DFT results

Compound; Space group; Case; Method; Defect formation energy E^f for a mid-gap Fermi level [eV]
Be2PN3; Cmc2_1; Ga-on-Be substitution (Ga_Be), at the chemical potential limit most favorable to the defect; r2SCAN with HSE06 band edges; 1.54
Zn₃In₂Se₆; R3; Dy-on-In substitution, Wyck. 3a, frac. coords. 0 0 0.16, most defect-favoring growth limit; r2SCAN+rVV10 with HSE06 band edges; 1.17